Bi<sub>4</sub>Pb<sub>7</sub>Se<sub>13</sub> (C2/m) was studied in r2SCAN+rVV10, where its energy above hull (E<sub>hull</sub>) equals 6 meV atom⁻¹, its cohesive energy (E<sub>coh</sub>) equals 3.36 eV per atom, its calculated density equals 7.87 g/cm3 and its energy of formation including the spin-orbit interaction equals -0.462 eV per atom. Experiment gives it a density of 7.96 g/cm³ (monoclinic, single crystal, 298 K, X-ray density).

A sheet of SnPt3S8 (P2/m) (2 layers) was studied in HLE17, where its conduction band minimum below the vacuum level equals 6.15 eV.

Within HSE06+D3(BJ), a nanosheet of MoSe<sub>6</sub>VW (Cm) (2 monolayers) is found to have a calculated band-gap energy of 0.59 eV.

Within r2SCAN, BaNiSr<sub>2</sub> (Pnna) is found to have a mean Bader effective charge Q<sub>B</sub> of Ba of 0.74 e, a mean Bader effective charge Q<sub>B</sub> of Sr of 0.65 e and a mean Bader effective charge Q<sub>B</sub> of Ni of -2.04 e.